Calculated properties

formula; space group; theory; result
LaInSn2; P4/mmm; r²SCAN; "electric field gradient Vzz at La -0.25 ×10²¹ V/m²; (Vxx − Vyy)/Vzz at the La site 0.00; La quadrupolar coupling constant CQ (absolute value) 1.25 MHz; position of the highest-frequency peak in the lanthanum NQR spectrum 0.267 MHz; electric field gradient Vzz at In 8.83 ×10²¹ V/m²; (Vxx − Vyy)/Vzz at the In site 0.00"
CuNiS2; Pmn21; r²SCAN; "electric field gradient Vzz at Cu -2.99 ×10²¹ V/m²; (Vxx − Vyy)/Vzz at the Cu site 0.88; Cu quadrupolar coupling constant CQ (absolute value) 15.9 MHz; position of the highest-frequency peak in the copper NQR spectrum 8.92 MHz; electric field gradient Vzz at Ni -5.35 ×10²¹ V/m²; (Vxx − Vyy)/Vzz at the Ni site 0.10"
Cr₂Ni₅Ir₂; P-1; r²SCAN; "electric field gradient Vzz at Cr -1.39 ×10²¹ V/m²; (Vxx − Vyy)/Vzz at the Cr site 0.62; Cr quadrupolar coupling constant CQ (absolute value) 5.06 MHz; position of the highest-frequency peak in the chromium NQR spectrum 2.69 MHz"
Na6AtBr5; C2/m; r2SCAN+rVV10; "electric field gradient Vzz at At -1.00 ×10²¹ V/m²; (Vxx − Vyy)/Vzz at the At site 0.43"
NaBaPaO₄; Imma; r²SCAN; "electric field gradient Vzz at Na 1.06 ×10²¹ V/m²; (Vxx − Vyy)/Vzz at the Na site 0.98; Na quadrupolar coupling constant CQ (absolute value) 2.66 MHz; position of the highest-frequency peak in the sodium NQR spectrum 1.53 MHz; electric field gradient Vzz at Ba -4.97 ×10²¹ V/m²; (Vxx − Vyy)/Vzz at the Ba site 0.23"
Ce(CN₂)F; Cmcm; r²SCAN; "electric field gradient Vzz at C -4.19 ×10²¹ V/m²; (Vxx − Vyy)/Vzz at the C site 0.02; electric field gradient Vzz at N 1.01 ×10²¹ V/m²; (Vxx − Vyy)/Vzz at the N site 0.77; N quadrupolar coupling constant CQ (absolute value) 0.499 MHz; position of the highest-frequency peak in the nitrogen NQR spectrum 0.470 MHz"
La₆BO₆N₃; Cmcm; r²SCAN; "electric field gradient Vzz at B 2.37 ×10²¹ V/m²; (Vxx − Vyy)/Vzz at the B site 0.01; B quadrupolar coupling constant CQ (absolute value) 2.33 MHz; position of the highest-frequency peak in the boron NQR spectrum 1.16 MHz"
RbAc₂PaS₆; R3; r2SCAN+rVV10; "electric field gradient Vzz at Rb 4.08 ×10²¹ V/m²; (Vxx − Vyy)/Vzz at the Rb site 0.00; Rb quadrupolar coupling constant CQ (absolute value) 13.2 MHz; position of the highest-frequency peak in the rubidium NQR spectrum 6.59 MHz; electric field gradient Vzz at Pa -4.21 ×10²¹ V/m²; (Vxx − Vyy)/Vzz at the Pa site 0.00"
Cs₃WF₆; P4/mnc; r2SCAN+U; "electric field gradient Vzz at W 2.08 ×10²¹ V/m²; (Vxx − Vyy)/Vzz at the W site 0.00"
Sr₃Y₃ScTe₈; R-3m; r2SCAN+rVV10; "electric field gradient Vzz at Sc -0.35 ×10²¹ V/m²; (Vxx − Vyy)/Vzz at the Sc site 0.00; Sc quadrupolar coupling constant CQ (absolute value) 1.88 MHz; position of the highest-frequency peak in the scandium NQR spectrum 0.403 MHz"
Mg₃ZnIn₃; Cmmm; r²SCAN; "electric field gradient Vzz at Zn 1.96 ×10²¹ V/m²; (Vxx − Vyy)/Vzz at the Zn site 0.40; Zn quadrupolar coupling constant CQ (absolute value) 5.78 MHz; position of the highest-frequency peak in the zinc NQR spectrum 1.68 MHz"
Y12Ni6Si; Im-3; r²SCAN; "electric field gradient Vzz at Y -4.33 ×10²¹ V/m²; (Vxx − Vyy)/Vzz at the Y site 0.02; electric field gradient Vzz at Ni -6.24 ×10²¹ V/m²; (Vxx − Vyy)/Vzz at the Ni site 0.94; Ni quadrupolar coupling constant CQ (absolute value) 24.4 MHz; position of the highest-frequency peak in the nickel NQR spectrum 13.9 MHz"